{"formula": "KLaSn2O6", "sg": "P4/mmm, no. 123", "xc": "SevenNet-0+D3(BJ) (machine-learned potential)", "cell volume V (Z = 1) [Å³]": 135.8}
{"formula": "cubic perovskite LaAlO3", "xc": "MACE-MPA-0+D3(BJ) (machine-learned potential)", "unit cell volume [Å³]": 54.40, "number of atoms in the cell": 5}